[DFT (r2SCAN)] As4 Ca1 Sc1 Y2 in P2/m: CIELAB lightness L* = 61, CIELAB a* (+ red, − green) = 2, b* value = 0.00, CIE 1976 a,b chroma = 2
[DFT (r2SCAN)] Au1 Si2 Sr2 in C2/m: Sr 4d projected DOS at the Fermi level (states/eV per Sr atom) = 0.38, Au 5d projected DOS at the Fermi level (states/eV per Au atom) = 0.10, Si 3p projected DOS at the Fermi level (states/eV per Si atom) = 0.51